First-principles data

Formula & Symmetry & Theory & Remark & Result \\
\hline
AuPd5Y6 & Immm & DFT-r2SCAN & - & elastic stiffness C11 140 GPa; elastic stiffness C12 72.9 GPa; elastic stiffness C13 77.2 GPa; elastic stiffness C22 144 GPa; elastic stiffness C23 72.6 GPa; elastic stiffness C33 140 GPa \\
Nb5Si2As & I4/mcm & DFT-r2SCAN & - & elastic stiffness C11 377 GPa; elastic stiffness C12 112 GPa; elastic stiffness C13 126 GPa; elastic stiffness C33 330 GPa; elastic stiffness C44 128 GPa; elastic stiffness C66 113 GPa \\
K2VO8P2 & P4bm & r2SCAN+U & - & elastic stiffness C11 174 GPa; elastic stiffness C12 67.4 GPa; elastic stiffness C13 22.8 GPa; elastic stiffness C33 47.5 GPa; elastic stiffness C44 19.0 GPa; elastic stiffness C66 62.3 GPa \\
Al5CoMn4 & P4/mmm & DFT-r2SCAN & - & elastic stiffness C11 214 GPa; elastic stiffness C12 18.6 GPa; elastic stiffness C13 76.2 GPa; elastic stiffness C33 122 GPa; elastic stiffness C44 127 GPa; elastic stiffness C66 100 GPa \\
Ba2Ca3Pt2 & C2/m & DFT-r2SCAN & - & elastic stiffness C11 24.6 GPa; elastic stiffness C12 21.0 GPa; elastic stiffness C13 12.0 GPa; elastic stiffness C22 53.7 GPa; elastic stiffness C23 17.7 GPa; elastic stiffness C33 38.9 GPa \\
Sc2NiAu & P4/mmm & DFT-r2SCAN & - & elastic stiffness C11 162 GPa; elastic stiffness C12 85.4 GPa; elastic stiffness C13 97.7 GPa; elastic stiffness C33 157 GPa; elastic stiffness C44 45.1 GPa; elastic stiffness C66 42.9 GPa \\
BaGaON & Pca21 & DFT-r2SCAN & - & elastic stiffness C44 35.3 GPa; elastic stiffness C55 49.5 GPa; elastic stiffness C66 24.6 GPa \\
AgCaSr4 & P4/mmm & DFT-r2SCAN & - & elastic stiffness C11 33.5 GPa; elastic stiffness C12 2.7 GPa; elastic stiffness C13 13.8 GPa; elastic stiffness C33 19.0 GPa; elastic stiffness C44 9.5 GPa; elastic stiffness C66 1.9 GPa \\
Bi2O2(SO3) & P1 & DFT-r2SCAN & - & elastic stiffness C45 -9.4 GPa; elastic stiffness C46 -2.7 GPa; elastic stiffness C56 -2.4 GPa \\
V6AuSb & Pm-3 & DFT-r2SCAN & - & elastic stiffness C11 273 GPa; elastic stiffness C12 63.6 GPa; elastic stiffness C44 65.9 GPa \\
BaCuO4 & P-1 & DFT-r2SCAN & - & elastic stiffness C11 66.8 GPa; elastic stiffness C12 48.4 GPa; elastic stiffness C13 29.8 GPa; elastic stiffness C22 104 GPa; elastic stiffness C23 41.4 GPa; elastic stiffness C33 63.8 GPa \\
CuYOS & P4/nmm & DFT-r2SCAN & - & elastic stiffness C11 208 GPa; elastic stiffness C12 55.3 GPa; elastic stiffness C13 63.9 GPa; elastic stiffness C33 130 GPa; elastic stiffness C44 27.8 GPa; elastic stiffness C66 52.7 GPa \\
PdSr8Ba2 & P-1 & DFT-r2SCAN & - & elastic stiffness C44 6.5 GPa; elastic stiffness C55 7.5 GPa; elastic stiffness C66 5.0 GPa; elastic stiffness C14 0.1 GPa; elastic stiffness C15 -0.3 GPa; elastic stiffness C16 -3.2 GPa \\
Ag3NiP2O8 & C2/m & r2SCAN+U & elastically unstable & elastic stiffness C46 22.4 GPa \\
NaAsS2 & P21/c & DFT-r2SCAN & - & elastic stiffness C46 -1.7 GPa \\
La6CO2N3 & C2/m & DFT-r2SCAN & - & elastic stiffness C11 210 GPa; elastic stiffness C12 78.7 GPa; elastic stiffness C13 80.8 GPa; elastic stiffness C22 212 GPa; elastic stiffness C23 81.3 GPa; elastic stiffness C33 215 GPa \\
Mg8In2Sb & C2/m & DFT-r2SCAN & - & elastic stiffness C11 71.9 GPa; elastic stiffness C12 28.3 GPa; elastic stiffness C13 36.5 GPa; elastic stiffness C22 70.3 GPa; elastic stiffness C23 31.4 GPa; elastic stiffness C33 68.0 GPa \\
Zn2IrSr2 & C2/m & DFT-r2SCAN & - & elastic stiffness C44 23.3 GPa; elastic stiffness C55 18.3 GPa; elastic stiffness C66 19.9 GPa; elastic stiffness C15 0.2 GPa; elastic stiffness C25 5.5 GPa; elastic stiffness C35 -2.7 GPa \\
GaBiTe3 & P21/m & r2SCAN+rVV10 & elastically unstable & elastic stiffness C44 5.5 GPa; elastic stiffness C55 3.6 GPa; elastic stiffness C66 -2.5 GPa; elastic stiffness C15 0.9 GPa; elastic stiffness C25 -0.8 GPa; elastic stiffness C35 0.5 GPa \\
ReTb2B6 & Pbam & DFT-r2SCAN & - & elastic stiffness C44 202 GPa; elastic stiffness C55 206 GPa; elastic stiffness C66 193 GPa \\
Pd5ZrAs & P4/mmm & DFT-r2SCAN & - & elastic stiffness C11 216 GPa; elastic stiffness C12 148 GPa; elastic stiffness C13 138 GPa; elastic stiffness C33 215 GPa; elastic stiffness C44 59.5 GPa; elastic stiffness C66 73.8 GPa \\
C13H10NO2P & C2 & r2SCAN+rVV10 & - & elastic stiffness C11 16.9 GPa; elastic stiffness C12 10.7 GPa; elastic stiffness C13 4.8 GPa; elastic stiffness C22 25.1 GPa; elastic stiffness C23 8.3 GPa; elastic stiffness C33 22.6 GPa \\
Rh4Pt3 & Imm2 & DFT-r2SCAN & - & elastic stiffness C44 147 GPa; elastic stiffness C55 93.1 GPa; elastic stiffness C66 150 GPa \\
Al2AgMg3Y3 & P-62m & DFT-r2SCAN & - & elastic stiffness C11 104 GPa; elastic stiffness C12 32.0 GPa; elastic stiffness C13 47.3 GPa; elastic stiffness C33 91.6 GPa; elastic stiffness C44 58.7 GPa \\
Sr2Bi2O5 & P21/c & DFT-r2SCAN & - & elastic stiffness C44 38.7 GPa; elastic stiffness C55 26.4 GPa; elastic stiffness C66 30.8 GPa; elastic stiffness C15 -20.9 GPa; elastic stiffness C25 -15.0 GPa; elastic stiffness C35 -4.1 GPa \\
Zn5MgSc6 & Immm & DFT-r2SCAN & - & elastic stiffness C11 157 GPa; elastic stiffness C12 55.9 GPa; elastic stiffness C13 13.9 GPa; elastic stiffness C22 106 GPa; elastic stiffness C23 61.3 GPa; elastic stiffness C33 154 GPa \\
Ti8TaBi2 & C2/m & DFT-r2SCAN & - & elastic stiffness C46 20.8 GPa \\
CoHf5As3 & Pnma & DFT-r2SCAN & - & elastic stiffness C11 259 GPa; elastic stiffness C12 97.4 GPa; elastic stiffness C13 101 GPa; elastic stiffness C22 244 GPa; elastic stiffness C23 107 GPa; elastic stiffness C33 219 GPa \\
NiSrN & Pnma & DFT-r2SCAN & - & elastic stiffness C11 119 GPa; elastic stiffness C12 47.4 GPa; elastic stiffness C13 59.2 GPa; elastic stiffness C22 121 GPa; elastic stiffness C23 56.1 GPa; elastic stiffness C33 113 GPa \\
Sr3ZrV2O9 & C2 & r2SCAN+U and HSE06 & - & elastic stiffness C46 8.4 GPa \\
Cu3Pt12Cr & P4/mmm & DFT-r2SCAN & - & elastic stiffness C11 323 GPa; elastic stiffness C12 200 GPa; elastic stiffness C13 206 GPa; elastic stiffness C33 317 GPa; elastic stiffness C44 102 GPa; elastic stiffness C66 99.5 GPa \\
Ni9Hf2Sc & P4/mmm & DFT-r2SCAN & - & elastic stiffness C11 273 GPa; elastic stiffness C12 145 GPa; elastic stiffness C13 140 GPa; elastic stiffness C33 272 GPa; elastic stiffness C44 115 GPa; elastic stiffness C66 116 GPa \\